crystal  space group  method  elastic constant C44 [GPa]  Poisson's ratio (Voigt–Reuss–Hill average)  longitudinal sound speed in the polycrystalline material [km/s]  polycrystalline transverse sound velocity [km/s]  Debye temperature from elastic constants [K]
intermetallic YRu  P63/mmc  MACE-MPA-0 (machine-learned potential)  28.51  0.328  4.433  2.243  260.6